Computed values

CoNi2CuN in P4/mmm, tetragonal by DFT (r2SCAN) => energy above hull (E_hull) 26 meV per atom, cohesive energy per atom 4.54 eV/atom, DOS at the Fermi level 0.57 per eV per atom, bare linear specific-heat coefficient γ_b 6.65 mJ/(mol K²), ρ 8.23 g/cm³